Computed values

r²SCAN gives Y₆RhAu₅ in No. 71 a reflectance at 450 nm of 33 %, a reflectance at 550 nm of 36 %, a reflectance at 633 nm of 46 % and a reflectance at 650 nm of 52 %. r²SCAN predicts that Ba2AgGa3 in Fmmm has a Re εr at 633 nm wavelength of -5.0 and a dielectric loss factor ε″ at 633 nm wavelength of 8.8. r2SCAN+rVV10 predicts that a-Zr–Si–Hf–Ti–O (12 at.% Zr, 11.7 at.% Si, 7.7 at.% Hf, 2 at.% Ti and 66.7 at.% O) (remark: a learned potential made the glass; this method failed its lab check; its conductivities tend to be low) has an Allen-Feldman thermal conductivity at 100 K of 0.374 W/m-K, an Allen-Feldman thermal conductivity at 150 K of 0.519 W/m-K, an Allen-Feldman thermal conductivity at 200 K of 0.624 W/m-K, an Allen-Feldman thermal conductivity at 250 K of 0.701 W/m-K, an Allen-Feldman thermal conductivity at 400 K of 0.833 W/m-K and an Allen-Feldman thermal conductivity at 500 K of 0.877 W/m-K. HSE06 predicts that Zn on Si's site next to interstitial Li in diamond cubic Si in Fd-3m (remark: shallow levels aren't counted) has a highest charge state in which the defect is stable of 0 e and a lowest charge at which the defect is stable of -1 e. r²SCAN predicts that ordered KBaAs₀.₂₅P₀.₇₅ in No. 215 has a formation energy of -0.90 eV atom⁻¹. PBEsol predicts that KHg₂InSe₄ in No. 23 (shear strain of +3% between the [100] and [010] directions) (remark: without LO-TO splitting) has a highest phonon wavenumber at q = 0 (without LO–TO splitting) of 240 cm⁻¹. N12 predicts that SrZnInGa₂ in No. 44 has a formation energy of -0.31 eV atom⁻¹. HSE06 gives laihunite (Fe₃Si₂O₈) a maximum absolute site-projected moment within Fe spheres of 4.03 Bohr magnetons and a maximum absolute site-projected moment within O spheres of 0.10 Bohr magnetons. As measured, AgCNO (R-3) has a density of 3.796 g/cm³ (trigonal, single crystal, X-ray density, X-ray diffraction). r2SCAN+rVV10 predicts that rhombohedral silver fulminate (AgCNO) has a density of 3.92 g/cm3, an energy above the lowest-energy combination of other phases of 896 meV/atom and an energy of cohesion of 4.27 eV atom⁻¹. PBEsol gives L12 CrNi3 in Pm-3m (-1% uniaxial strain along [001]) a frequency of the lowest Γ-point optical mode (negative values denote imaginary frequencies) of 215.8 cm⁻¹. PBEsol gives RhAg₂ in No. 139 a frequency of the lowest Γ-point optical mode (negative values denote imaginary frequencies) of 103.4 cm⁻¹. r²SCAN predicts that CsCd₄N₂As in No. 123 has a spectral reflectance at 589 nm of 32.40 %, a refractive index at a wavelength of 589 nm of 3.192, an extinction coefficient k at 589 nm of 1.147, a refractive index at a wavelength of 193 nm of 1.381 and an extinction coefficient k at 193 nm of 1.440. r2SCAN + spin-orbit coupling gives free holes in InSbSe in No. 8 a Seebeck coefficient at 600 K and a carrier concentration of 1e+18 cm⁻³ of 605 uV/K, a Seebeck coefficient at 600 K and a carrier concentration of 1e+19 cm⁻³ of 408 uV/K, a Seebeck coefficient at 600 K and a carrier concentration of 1e+20 cm⁻³ of 220 uV/K and a Seebeck coefficient at 600 K and a carrier concentration of 1e+21 cm⁻³ of 74 uV/K. r²SCAN gives Cs3BaCa2H9 in P-3m1 a Ca–H nearest-neighbor distance of 2.25 Å, a Ba–H nearest-neighbor distance of 2.58 Å and a Cs–H nearest-neighbor distance of 3.34 Å. r²SCAN gives ordered Ba₀.₅Ca₀.₅FeN in No. 115 a magnetic moment per atom of 0.00 μB/atom. HSE06 predicts that Cs₂AgNdI₆ in No. 164 (remark: 4f levels left out) has a calculated energy band gap of 3.26 eV. LDA gives C₆H₉N₃S₂ in No. 4 (biaxially strained by -2.4% in the (001) plane) a directionally averaged hole effective mass (harmonic mean) of 7.418 m₀. PBEsol gives LaAsO4 in I41/amd (on the lattice of InAsO4) a frequency of the lowest Γ-point optical mode (negative values denote imaginary frequencies) of -189.8 cm⁻¹, an average electronic part of the relative permittivity of 3.846, a long-wavelength index of refraction (isotropic average) of 1.961 and an optical birefringence (extraordinary minus ordinary) of 0.043. SevenNet-l3i5 (machine-learned potential) gives NiPd2In3 in P3m1 (remark: without LO-TO splitting) a highest phonon wavenumber at q = 0 (without LO–TO splitting) of 216 cm⁻¹. r²SCAN gives Mo2C in P-31m a molybdenum electric field gradient (Vzz) of -6.60 ×10²¹ V/m², a ηQ(Mo) of 0.49, a Mo quadrupolar coupling constant CQ (absolute value) of 3.51 MHz and a highest ν_NQR(Mo) of 1.01 MHz. r²SCAN gives Cu₂SiO₃(051) in No. 44 (terminated by half a layer of O, with Cu beneath) a work function φ of 6.04 eV. r²SCAN predicts that Sr4Pd4Sn3 in C2/c has a 4d-projected local density of states at the Fermi level per eV per strontium atom of 0.32, a 4d-projected local density of states at the Fermi level per eV per palladium atom of 0.22, a 5s-projected local density of states at the Fermi level per eV per tin atom of 0.028 and a 5p-projected local density of states at the Fermi level per eV per tin atom of 0.64. r2SCAN+U+rVV10 gives ordered Cs₀.₅Rb₀.₅CoBr₄ in No. 2 an effective mass of holes in a direction inclined at 13° to [1−11] of 3.6 m₀, an effective mass of holes in a direction inclined at 23° to [011] of 9.0 m₀ and an effective mass of holes in a direction inclined at 24° to [110] of 11 m₀. optB88-vdW gives MgAl₂Te₄ in No. 166 a calculated energy band gap of 0.60 eV. r2SCAN + spin-orbit coupling gives RaSeF6 in R-3m a magnitude of the valence-band spin splitting of 0.00 meV, a VB spin-splitting coefficient α of 0.00 eV Å, a CB spin splitting of 0.00 meV and a coefficient α of the linear-in-k spin splitting in the conduction band of 0.00 eV Å. r2SCAN+rVV10 predicts that the platinum (111)/ScAl₃N₄ (010) [wurtzite (11-20)] interface has a shortest nearest-neighbor distance across the interface of 2.02 Å and an interface dipole Δ of 1.80 eV. r²SCAN gives Mg₂ZrN₂ in No. 164 a plasma frequency anisotropy ωp,mid/ωp,max along the principal axes of 1, an α_sol (flat surface) of 52 %, a light transmittance τv of a layer of thickness 10 nm under daylight illumination of 68 %, a −Re(ε)/Im(ε) at a wavelength of 633 nm of 0.17, a spectral reflectance at 633 nm of 52 % and a reflectance difference between polarizations at 633 nm of 35 points. r2SCAN+rVV10 gives BaSrCdSbP in No. 36 a VB1–VB2 splitting of 0.22 eV. MACE-MPA-0 (machine-learned potential) gives Hf₃Sn in No. 221 a formation energy of -0.25 eV atom⁻¹. r²SCAN gives Y₅NS₅ in No. 12 a reflectance at 450 nm of 13 %, a reflectance at 550 nm of 6 %, a reflectance at 633 nm of 11 % and a reflectance at 650 nm of 13 %. r²SCAN gives Ti₃Al in No. 139 a 3d-projected local density of states at the Fermi level per eV per titanium atom of 0.77 and a 3p-projected local density of states at the Fermi level per eV per aluminum atom of 0.33. HSE06 gives Cs₂AlP₃O₁₀ in No. 14 a calculated smallest direct band-gap energy Eg,dir of 6.58 eV and a calculated E_gap with SO coupling of 6.54 eV.